orthorhombic P₄TaV₂W (space group Fmm2) / r2SCAN / unit cell volume 454.5 Å³ / number of formula units Z 4
cubic Cu₂PdPt (space group Fm-3m) / r2SCAN / unit cell volume (Z = 4) 213.0 Å³ / volume per atom 13.31 Å³
rhombohedral Pt₂Rh₅ (space group R-3m) / r2SCAN / unit cell volume (hexagonal axes) 298.0 Å³ / number of formula units Z 3
KPbNiF6 (space group P312) / r²SCAN+U / unit cell volume (9 atoms) 156.5 Å³
Fe3Co (space group R-3m) / MEAM (force field) / unit cell volume (hexagonal axes, 12 atoms) 138.7 Å³ / volume per atom 11.56 Å³
orthorhombic AuMn₃Pd₂ (space group Cmmm) / PBEsol / unit cell volume (Z = 2) 176.4 Å³
monoclinic Ag₄Hf₄Sc₃Y (space group Cm) / HSEsol / unit cell volume (24 atoms) 503.2 Å³
orthorhombic GeO₄Si (space group Imm2) / r2SCAN / unit cell volume (24 atoms) 450.1 Å³